DFT results

Q: What does r²SCAN, with independent particles give for Fe2MoAl [Fm-3m] (gap: HSE06, wavelength: 248, period: 100, width: 30, height: 300)?
A: The film n at 248 nm is 1.57 and the film k at 248 nm is 2.53.